First-principles data

Ca5P4 (calcium phosphide) (space group Cmce); r2SCAN + SOC; valence spin splitting: 0.00 meV; valence spin splitting coefficient α: 0.00 eV Å; conduction spin splitting: 0.00 meV; conduction spin splitting coefficient α: 0.00 eV Å
K2H2P2O6·H2O (space group P21/c); r2SCAN + SOC; valence spin splitting: 0.00 meV; valence spin splitting coefficient α: 0.00 eV Å; conduction spin splitting: 0.00 meV; conduction spin splitting coefficient α: 0.00 eV Å
TlTaSi3O9 (space group P-6c2); r2SCAN + SOC; valence spin splitting: 14 meV; conduction spin splitting: 32 meV
C13H10ClNO3S (space group P-1); r2SCAN + SOC; valence spin splitting: 0.00 meV; valence spin splitting coefficient α: 0.00 eV Å; conduction spin splitting: 0.00 meV; conduction spin splitting coefficient α: 0.00 eV Å
Na4LiReO6 (space group C2/m); r2SCAN + SOC; valence spin splitting: 0.00 meV; valence spin splitting coefficient α: 0.00 eV Å; conduction spin splitting: 0.00 meV; conduction spin splitting coefficient α: 0.00 eV Å
Rb2Al2P2O (space group C2/m); r2SCAN + SOC; valence spin splitting: 0.00 meV; valence spin splitting coefficient α: 0.00 eV Å; conduction spin splitting: 0.00 meV; conduction spin splitting coefficient α: 0.00 eV Å
ZnBeS2 (zinc beryllium sulfide) (space group P-4m2); r2SCAN + SOC; valence spin splitting: 0.00 meV; conduction spin splitting: 0.00 meV
SrZr4(AsO4)6 (space group R-3); r2SCAN + SOC; valence spin splitting: 0.00 meV; valence spin splitting coefficient α: 0.00 eV Å; conduction spin splitting: 0.00 meV; conduction spin splitting coefficient α: 0.00 eV Å
C9H8N4 (space group P2_1); r2SCAN + SOC; valence spin splitting: 0.00 meV; conduction spin splitting: 0.00 meV
aluminum monoselenide (space group R3m); r2SCAN + SOC; valence spin splitting: 0.00 meV; conduction spin splitting: 0.00 meV
PbAl2I2Br6 (space group C2/m); r2SCAN + SOC; valence spin splitting: 0.00 meV; valence spin splitting coefficient α: 0.00 eV Å; conduction spin splitting: 0.00 meV; conduction spin splitting coefficient α: 0.00 eV Å
C20H24N4O6 (space group P-1); r2SCAN + SOC; valence spin splitting: 0.00 meV; valence spin splitting coefficient α: 0.00 eV Å; conduction spin splitting: 0.00 meV; conduction spin splitting coefficient α: 0.00 eV Å